Computed values

triclinic Ti2NbZn2 (space group P-1) was studied in r2SCAN, where its resistivity times mean free path along worst axis equals 22.8 ×10⁻¹⁶ Ω m². Within r2SCAN, tetragonal PdAg2Zn (space group P4/mmm) is found to have a resistivity times mean free path along worst axis of 20.2 ×10⁻¹⁶ Ω m². monoclinic Cu2AgAu6 (space group C2/m) was studied in r2SCAN, where its resistivity times mean free path along worst axis equals 11.5 ×10⁻¹⁶ Ω m². monoclinic Zr8Co2Pt (space group C2/m) was studied in r2SCAN, where its resistivity times mean free path along worst axis equals 26.5 ×10⁻¹⁶ Ω m². LaNi2RuGa4 (space group R-3m) was studied in r2SCAN, where its resistivity times mean free path along worst axis equals 37.7 ×10⁻¹⁶ Ω m². FeCo3Ga2 (space group P4/mmm) was studied in r2SCAN, where its resistivity times mean free path along worst axis equals 21.6 ×10⁻¹⁶ Ω m² and its spin polarisation of current equals 49 %. monoclinic Sr3Ca2Rh2 (space group C2/m) was studied in r2SCAN, where its resistivity times mean free path along worst axis equals 42.9 ×10⁻¹⁶ Ω m². Ti4PtC2 (space group Cmcm) was studied in r2SCAN, where its resistivity times mean free path along worst axis equals 38.7 ×10⁻¹⁶ Ω m². Within r2SCAN, Mg2ZnGa (space group P21/m) is found to have a resistivity times mean free path along worst axis of 21.5 ×10⁻¹⁶ Ω m². Within r2SCAN, monoclinic Mg8Zn2In (space group C2/m) is found to have a resistivity times mean free path along worst axis of 15.3 ×10⁻¹⁶ Ω m². hexagonal TbTc2 (space group P6_3/mmc) was studied in r2SCAN, where its resistivity times mean free path along worst axis equals 14.2 ×10⁻¹⁶ Ω m². Within r2SCAN, orthorhombic Ca6PtZn5 (space group Cmmm) is found to have a resistivity times mean free path along worst axis of 14.6 ×10⁻¹⁶ Ω m².